DFT results

| formula | space group | theory | result |
|---|---|---|---|
| B2NP | No. 156 | MACE-MPA-0 (machine-learned potential) | cell volume V 36.26 Å³; number of atoms in the cell 4 |
| NbSbO5 | C2/c | DFT (r2SCAN) | unit-cell volume (28 atoms) 342.4 Å³ |
| Zr4B2TeSe | P-6m2 | AM05 | cell volume V 142.5 Å³; number of atoms in the cell 8 |
| ordered In0.125Ga0.625Al0.25N | No. 111 | DFT-PBEsol | conventional cell volume 185.6 Å³; number of atoms in the cell 16 |
| ordered Mg0.5Zn0.5SnAs2 | No. 39 | DFT (r2SCAN) | unit cell volume (32 atoms) 849.1 Å³; volume per atom 26.54 Å³ |
| NbRu3Si4 | No. 146 | MACE-MPA-0 (machine-learned potential) | cell volume (hexagonal axes) 329.8 Å³; number of formula units Z 3; volume per atom 13.74 Å³ |
| TiCd | P4/nmm | DFT (r2SCAN) | volume of the unit cell (Z = 2) 75.32 Å³ |
| InGaScAsS3 | No. 8 | DFT (r2SCAN) | unit cell volume 370.8 Å³; number of atoms in the cell 14 |
| KNbB2O6 | P1 | r2SCAN+rVV10 | unit cell volume (Z = 1) 136.2 Å³ |
| Pb3MgSe2Te2 | No. 160 | PET-MAD-S 1.6 (machine-learned potential) | unit cell volume (hexagonal axes) 720.7 Å³; number of formula units Z 3; volume per atom 30.03 Å³ |
| LaSc2RhTe6 | No. 36 | hybrid DFT (HSE06) | volume of the conventional unit cell 1310 Å³; number of atoms in the cell 40 |
| LiLaW2O8 | No. 2 | DFT (r2SCAN) | cell volume V (Z = 2) 320.2 Å³ |
| AlIn3PSb3 | R3m | PET-OMat-S+D3(BJ) (machine-learned potential) | volume of the conventional unit cell (hexagonal axes) 741.5 Å³; number of atoms in the cell 24 |
| Fr2Li3Cl5 | C2/m | PET-MAD-S 1.6 (machine-learned potential) | conventional cell volume (20 atoms) 557.7 Å³; volume per atom 27.88 Å³ |
| ordered AlSb0.625As0.375 | No. 146 | DFT-PBEsol | unit cell volume (hexagonal axes) 1163 Å³; number of atoms in the cell 48 |
| LiSrAs | P4/nmm | DFT (r2SCAN) | cell volume V (Z = 2) 140.1 Å³; volume per atom 23.34 Å³ |
| Hf2PtSe3STe2 | No. 8 | r2SCAN+D3(BJ) | unit-cell volume (18 atoms) 454.5 Å³ |
| Hg7CdZn24Se32 | No. 8 | HSEsol | volume of the conventional unit cell 3032 Å³; number of atoms in the cell 128; volume per atom 23.69 Å³ |
| ScRu2BP | Cmcm | DFT (r2SCAN) | volume of the unit cell (20 atoms) 283.5 Å³ |
| D019 Ti3In | P63/mmc | DFT (r2SCAN) | volume of the conventional unit cell (8 atoms) 144.0 Å³; volume per atom 18.00 Å³ |
| ordered Zr0.5Ti0.5V5 | No. 12 | DFT (r2SCAN) | unit cell volume 344.5 Å³; number of atoms in the cell 24 |
| K4HgPAs | No. 8 | DFT-PBEsol | volume of the unit cell 505.3 Å³; number of formula units Z 2 |
| Hf3CN | Fddd | DFT (r2SCAN) | unit cell volume (Z = 16) 1150 Å³ |
| CdHgSe2 | R3m | DFT (r2SCAN) | cell volume V (hexagonal axes, 12 atoms) 350.3 Å³ |